Computed values

hexagonal HfZr₂Zn₆ in P6/mmm
functional: r²SCAN
worst-axis ρ0λ: 12.9 ×10⁻¹⁶ Ω m²

CuNi2Ge4O12 in P-1
functional: r²SCAN+U
ΔHf: -1.43 eV atom⁻¹

monoclinic Ag₂Cr₂VS₆ in C2/m
functional: r²SCAN
effective valence band density of states (300 K): 1.5e+20 cm⁻³
separation of the two highest valence bands in the VBM spin channel: 0.00 eV
separation of the valence-band edges of the two spin channels: 0.02 eV

rhombohedral Fr₄CdNi₃F₁₂ in R3̄m
functional: r²SCAN+U
mn* parallel to the (001) plane: 0.98 m0
electron effective mass along c: 0.93 m0